FeIrO₄ in P2/c; r2SCAN+U; on-site magnetic moment m_Fe 3.87 Bohr magnetons; on-site magnetic moment m_Ir -0.59 Bohr magnetons
BaAgRu2O8 in C2/m; DFT-r2SCAN; on-site magnetic moment m_Ru 0.60 Bohr magnetons
Fe₂RhPt₂ in C2/m; DFT-r2SCAN; on-site magnetic moment m_Fe 3.33 Bohr magnetons; on-site magnetic moment m_Rh 0.83 Bohr magnetons; on-site magnetic moment m_Pt 0.42 Bohr magnetons
Sc₆CuSn₂ in P6̄2m; DFT-r2SCAN; on-site magnetic moment m_Cu 0.05 Bohr magnetons; on-site magnetic moment m_Sn -0.05 Bohr magnetons
CrRh₂Pt₈ in C2/m; DFT-r2SCAN; on-site magnetic moment m_Cr -3.01 Bohr magnetons; on-site magnetic moment m_Rh 0.88 Bohr magnetons
ScNiPt₂ in P4/mmm; DFT-r2SCAN; on-site magnetic moment m_Sc -0.06 Bohr magnetons; on-site magnetic moment m_Ni 0.60 Bohr magnetons; on-site magnetic moment m_Pt 0.11 Bohr magnetons
Na₂SrMnBr₈ in P2/m; r2SCAN+U+rVV10; on-site magnetic moment m_Mn 3.66 Bohr magnetons
Sr2EuReO6 in C2/m; DFT-r2SCAN; on-site magnetic moment m_Eu 6.28 Bohr magnetons; on-site magnetic moment m_Re 0.72 Bohr magnetons
CaScCo4 in F-43m; DFT-r2SCAN; on-site magnetic moment m_Ca -0.20 Bohr magnetons; on-site magnetic moment m_Sc -0.54 Bohr magnetons; on-site magnetic moment m_Co 1.70 Bohr magnetons
V₅Cr₄Mn in P4/mmm; DFT-r2SCAN; on-site magnetic moment m_Mn 2.19 Bohr magnetons
Rb3KCr2Cl9 in P-3m1; r2SCAN+U+rVV10; on-site magnetic moment m_Cr 3.10 Bohr magnetons
EuYSi₄N₇ in P6₃mc; DFT-r2SCAN; on-site magnetic moment m_Eu 6.87 Bohr magnetons